| Formula | Symmetry | System | Method | Result |
|---|---|---|---|---|
| Pb3FeNb2O9 | P-3m1 | on the lattice of Ba3FeNb2O9 | vdW-DF | DOS within ~0.4 eV of E_F 0.207 states/eV per atom; near-E_F spin polarization -92.50 %; largest on-site spin moment 3.721 μB |
| BaNiO3 (barium nickel oxide) | Pnma, no. 62 | temperature: 300 | Boltzmann equation in the hybrid HSE06 | HSE06-BTE ⟨κ_l⟩ at room temperature 14.70 W/(m·K); lowest principal lattice thermal conductivity κ_lat at room temperature with the HSE06 hybrid functional 2.72 W/(m·K); κ_L,max/κ_L,min (HSE06, 300 K) 14.1; mean phonon Γ/ω (HSE06, 300 K) 1.3 %; HSE06 BTE fraction of phonon thermal conductivity arising from intermode tunneling at room temperature 4.40 % |
| Pt3Ga2Si4 (platinum gallium silicide) | C2/m, no. 12 | (100) surface plane | r2SCAN | surface energy σ 1.22 J/m2 |
| AuNiO2 | C2/c | on the lattice of AgNiO2 | r2SCAN | magnetic moment per atom 0.32 μ_B/atom |
| InGeS3 | P-31m, no. 162 | 2D sheet, 4 monolayers | LDA | surface ionization potential 6.25 eV |
| Sr2ZrSnO6 (strontium zirconium tin oxide) | P4/mmm, no. 123 | - | PBEsol | atomic volume 13.8 Å³ per atom |
| TiSi2-type TiGe2 | - | uniaxial [100] strain of +2% | HSE06 | DOS within ~0.2 eV of E_F 0.269 states/eV per atom; total energy per atom referenced to zero strain 3.880 meV per atom; tension-positive uniaxial stress 4.042 GPa |
| CsFeF3 (cesium iron fluoride) | C2/c, no. 15 | - | r2SCAN+U | elastic stiffness constant C46 2.8 GPa |